DFT results

Mg<sub>2</sub>CaAs<sub>2</sub> (P-3m1) by r²SCAN with spin–orbit coupling -> undoped thermopower at 900 K with ∇T along a -577 μV K⁻¹, intrinsic c-axis thermopower at 900 K 589 μV K⁻¹
Ga<sub>2</sub>Sr<sub>3</sub>P<sub>4</sub> (C2/c) by HSE06 with spin–orbit coupling -> intrinsic conductivity normalised by the relaxation time τ at 900 K 9.7e-05 ×10¹⁸ per Ω m s
BaMg5Ge2 (Immm) by r2SCAN meta-GGA -> C<sub>abs</sub>/V of a small sphere in water (400–700 nm) 11 μm²/μm³, C<sub>abs</sub>/V of a small sphere in water (700–1350 nm) 4.0 μm²/μm³
RhSb<sub>3</sub>S<sub>8</sub> (R-3m), at 300 K by r²SCAN+rVV10 -> median mean free path of heat-carrying phonons 46 nm, median speed of heat-carrying phonons 2.5 km s⁻¹, median lifetime of heat-carrying phonons 14 ps